Simulation summary

CsCl-type CuSc; r2SCAN; volume of the conventional unit cell: 33.90 Å³; number of formula units Z: 1; volume per atom: 16.95 Å³
potassium hexachloroplumbate in P-3m1; PBEsol; unit cell volume: 261.5 Å³; number of atoms in the cell: 9
Ag2CaSrP2 in P-3m1; PET-OMAD-S (machine-learned potential); cell volume V: 127.7 Å³; number of formula units Z: 1; volume per atom: 21.28 Å³
LaF in P42/m; r2SCAN; volume of the conventional unit cell (Z = 8): 356.0 Å³
CdZnO2 in P3m1; PBEsol; conventional cell volume: 55.75 Å³; number of atoms in the cell: 4; volume per atom: 13.94 Å³
SrGe2F6 in C2/c; r2SCAN; unit cell volume: 678.2 Å³; number of formula units Z: 4; volume per atom: 18.84 Å³
PtSnNbS6 in R3; BEEF-vdW; unit cell volume (hexagonal axes): 642.0 Å³; number of formula units Z: 3
silver in Fm-3m; LDA; unit-cell volume (4 atoms): 64.16 Å³
MnTa2O6 in P42/mnm; r²SCAN+rVV10; unit-cell volume: 209.9 Å³; number of formula units Z: 2
Sc2I2Br in C2/m; r²SCAN+rVV10; cell volume (Z = 4): 645.2 Å³
lanthanum niobate in Cmc21; r2SCAN; conventional cell volume: 328.3 Å³; number of formula units Z: 4; volume per atom: 13.68 Å³
Sn4CaTe5 in R-3m; r2SCAN; unit-cell volume (hexagonal axes, 30 atoms): 980.4 Å³; volume per atom: 32.68 Å³
W2HfSiC4 in P3m1; WC; unit cell volume (8 atoms): 103.3 Å³
Ga3In2As4Sb in R3m; r2SCAN; unit cell volume (hexagonal axes): 788.7 Å³; number of formula units Z: 3; volume per atom: 26.29 Å³
iron oxyhydroxide in P63/mmc; r²SCAN+rVV10; volume of the conventional unit cell (8 atoms): 70.40 Å³
TiAgCuFr2S4 in C222; PBEsol; volume of the unit cell: 467.9 Å³; number of formula units Z: 2